First-principles data

formula, symmetry, functional, E(VB) − E(VB−1) [eV]
sabinaite (Na₄Zr₂TiO₄(CO₃)₄), -, r2SCAN, 0.00
CeAg₂TeO₆, "R3̄, #148", r2SCAN, 0.00
Rb3Na3CaBr8, R-3m, r2SCAN+rVV10, 0.00
BaAu2(SO4)4, C2/m, r2SCAN, 0.13
Zn₂SnS₄, "I4̄2m, #121", r2SCAN, 0.00
C₁₂H₁₁ClO, "Cc, #9", r2SCAN+rVV10, 0.29
BaAs₂Se₄, "Cc, #9", r2SCAN+rVV10, 0.23
Sr₆ZnNb₂O₁₂, "C2/m, #12", r2SCAN, 0.49